Mg2La2Sb2N [I4/mmm]; MACE-MPA-0 (machine-learned potential); cell volume V: 343.0 Å³; number of atoms in the cell: 14
orthorhombic EuI2 [Pnma]; r2SCAN+rVV10; unit cell volume (12 atoms): 487.7 Å³
perovskite RbUO3; SevenNet-l3i5 (machine-learned potential); volume of the unit cell: 82.98 Å³; number of atoms in the cell: 5
tetragonal BaCu2BS4 [I-42m]; r2SCAN; cell volume: 299.5 Å³; number of atoms in the cell: 16